{"formula": "Ba2Sr2As2O", "sg": "I4/mmm", "xc": "HSE06 + SOC", "equilibrium electron-hole pair density of the undoped crystal at 600 K [cm^-3]": 6.1e+14, "equilibrium electron-hole pair density of the undoped crystal at 900 K [cm^-3]": 4.3e+16}